Computed values

At the r2SCAN+rVV10 level, C3H2KN5O5 in P21/c shows an electron effective mass at 3° from the normal to the bc plane of 19 m_e.

According to DFT-r2SCAN, InHfTaO$_6$ in P$\bar{3}$1c (T = 600 K) has a lattice thermal conductivity along the a axis of 4.2 W/m·K, a lattice thermal conductivity along the b axis of 4.2 W/m·K and a lattice thermal conductivity along [001] of 3.3 W/m·K.

At the DFT-r2SCAN level, HfCoB$_3$ in Cmcm shows an ε$_2$ at 0.5 eV excluding the intraband (Drude) term of 24, an ε$_2$ at 0.75 eV excluding the intraband (Drude) term of 23, an ε$_2$ at 1 eV excluding the intraband (Drude) term of 27, an ε$_2$ at 1.25 eV excluding the intraband (Drude) term of 30, an ε$_2$ at 1.5 eV excluding the intraband (Drude) term of 38 and an ε$_2$ at 2 eV excluding the intraband (Drude) term of 21.

At the r2SCAN+rVV10 level, Hg$_2$Zn$_3$S$_3$Te$_2$ in R3m shows an average volume per atom of 25.3 Å³ per atom.

According to DFT-r2SCAN, Ba$_2$Cu$_6$As$_5$ in I4/mmm has an electric field gradient (EFG) V$_{zz}$ at barium nuclei of -1.00 ×10²¹ V/m², an electric field gradient asymmetry η at the barium nucleus of 0.00, a magnitude of the Ba quadrupole coupling constant of 5.73 MHz and a highest Ba NQR frequency of 2.87 MHz.

According to DFT-r2SCAN, Rh$_2$Ga$_2$Ge in P$\bar{3}$m1 has a plasma frequency ω$_p$ of 5.76 eV, a root-mean-square Fermi velocity of 6.68 ×10⁵ m/s, a ρλ of 10.1 ×10⁻¹⁶ Ω m², a minimum unscreened plasma frequency of 4.77 eV, a largest principal plasma frequency of 6.20 eV and a figure of merit ρλ along the optimal transport axis of 8.94 ×10⁻¹⁶ Ω m².

According to DFT-r2SCAN, TaNb$_2$C$_2$ in R$\bar{3}$m has an incompressibility of 264 GPa.

At the r2SCAN shifted to the HSE06 gap level, Bi$_2$ZnTiO$_6$ in P4mm shows a n(0) of 2.36, an ε$_∞$ of 5.55, a refractive index at a wavelength of 589 nm of 2.47, a long-wavelength birefringence of 0.122, a birefringence at 589 nm of 0.155 and a V-number of 16.

According to r2SCAN+SOC, Co$_3$Ir in Imm2 has a μ₀M_spin of 1.49 T.

According to DFT-r2SCAN, MgBeS2 in Cm has an energy separation between the two highest valence bands of 0.12 eV.

According to DFT-r2SCAN, KNa$_2$AsO$_4$ in I$\bar{4}$2m has an average volume per atom of 14.9 Å³ per atom.

According to DFT-r2SCAN, CaAu5Zn2 in Immm has a ρλ product along the least favorable axis of 21.3 ×10⁻¹⁶ Ω m².

At the DFT-r2SCAN level, Y$_2$CoCu in P2$_1$/m shows an incompressibility of 64 GPa.

At the HSEsol level, HgZn$_3$STe$_3$ in Amm2 shows a theoretical direct band gap of 0.871 eV.

At the DFT-r2SCAN level, Fe2PdAu in P4/mmm shows an ε$_2$ at 3 eV excluding the intraband (Drude) term of 11 and an ε$_2$ at 5 eV excluding the intraband (Drude) term of 5.8.

At the r2SCAN+U level, Dy$_2$NiMnO$_6$ in P2$_1$/c shows a m$_e$*[010] of 1.9 m_e, an electron effective mass perpendicular to the ab plane of 2.1 m_e and an a-axis electron effective mass of 4.3 m_e.